Cs2AmO2Cl4 (C2/m) was studied in r²SCAN+rVV10, where its m*_h (28° off [101]) equals 1.7 m₀, its hole effective mass along b equals 3.0 m₀ and its m*_h (10° off [101̄]) equals 4.9 m₀.
Within r²SCAN, CuF₄LiNa (No. 74) is found to have a hole effective mass along b of 1.7 m₀.
Ag₂Se₂Sr (No. 139) was studied in r²SCAN, where its in-plane (ab) hole effective mass equals 1.2 m₀ and its hole effective mass along c equals 0.81 m₀.
BaGeN₄Y₂ (No. 63) was studied in r²SCAN, where its m_h* along a equals 0.49 m₀, its hole effective mass along b equals 20 m₀ and its hole effective mass along c equals 36 m₀.
Within r²SCAN+rVV10, Cl₂CsO₃SeY (No. 14) is found to have a hole effective mass at 6 degrees from the direction perpendicular to the bc plane of 8.5 m₀, a hole eff. mass (6° from c) of 14 m₀ and a hole effective mass along b of 14 m₀.
K2NaBrF2 (P4/mmm) was studied in r²SCAN, where its in-plane (ab) hole effective mass equals 1.6 m₀.
Be2Cm2GeO7 (P-421m) was studied in r²SCAN, where its in-plane (ab) hole effective mass equals 6.6 m₀ and its hole effective mass along c equals 6.6 m₀.
Within r²SCAN, KTlSc2S4 (P-6m2) is found to have an in-plane (ab) hole effective mass of 2.1 m₀ and a hole effective mass along c of 0.37 m₀.
Ba₂CrO₅ (No. 12) was studied in r²SCAN, where its hole effective mass along b equals 1.5 m₀ and its hole eff. mass (9° from c) equals 8.8 m₀.
triclinic gadolinium disilicate was studied in r²SCAN, where its hole effective mass at 10 degrees from the direction perpendicular to the bc plane equals 5.5 m₀ and its effective mass of holes at 10° to the b-axis equals 13 m₀.
MgS₃Sr₂ (No. 62) was studied in r²SCAN, where its hole effective mass along c equals 0.55 m₀, its m_h* along a equals 1.5 m₀ and its hole effective mass along b equals 3.2 m₀.
Within r²SCAN, CsO₆UV (No. 14) is found to have a hole effective mass along b of 3.4 m₀, a m*_h (14° off [101̄]) of 7.7 m₀ and a m*_h (7° off [101]) of 15 m₀.
Within r²SCAN, Ba2ZnSbO6 (R-3m) is found to have an in-plane (ab) hole effective mass of 2.5 m₀ and a hole effective mass along c of 15 m₀.
Within r²SCAN+rVV10, C₅H₅Br₃GaN (No. 14) is found to have a hole eff. mass (12° from a) of 4.4 m₀, a hole eff. mass (12° from ab-plane normal) of 14 m₀ and a hole effective mass along b of 48 m₀.
BaZn3(CO3)4 (R32) was studied in r²SCAN, where its in-plane (ab) hole effective mass equals 2.7 m₀ and its hole effective mass along c equals 8.7 m₀.
Within r²SCAN, ErLiSSe (No. 160) is found to have an in-plane (ab) hole effective mass of 0.96 m₀ and a hole effective mass along c of 1.0 m₀.
Within r²SCAN+rVV10, Ba₂Si₂Te₅ (No. 33) is found to have a hole effective mass along c of 1.1 m₀, a hole effective mass along b of 1.3 m₀ and a m_h* along a of 3.7 m₀.
Within r²SCAN+rVV10, C₁₈H₂₀N₆O₆ (No. 2) is found to have a m*_h (6° off [11̄1]) of 4.8 m₀ and a m*_h (4° off [11̄1̄]) of 7.3 m₀.
B₂CsF₈K (No. 166) was studied in r²SCAN, where its in-plane (ab) hole effective mass equals 48 m₀ and its hole effective mass along c equals 22 m₀.
Within r²SCAN, PtSeSn (No. 29) is found to have a hole effective mass along b of 0.24 m₀, a m_h* along a of 0.45 m₀ and a hole effective mass along c of 0.62 m₀.
Ba₂Cl₈Np (No. 12) was studied in r²SCAN+rVV10, where its hole effective mass at 13 degrees from the direction perpendicular to the bc plane equals 24 m₀, its hole effective mass along b equals 24 m₀ and its hole eff. mass (13° from c) equals 29 m₀.
FeON (I4/mmm) was studied in r²SCAN, where its in-plane (ab) hole effective mass equals 1.7 m₀ and its hole effective mass along c equals 23 m₀.
Within r²SCAN, Ag₆ClF₇ (No. 146) is found to have an in-plane (ab) hole effective mass of 1.2 m₀ and a hole effective mass along c of 14 m₀.
Within r²SCAN+U, CoO₆TiW (No. 163) is found to have an in-plane (ab) hole effective mass of 2.0 m₀ and a hole effective mass along c of 18 m₀.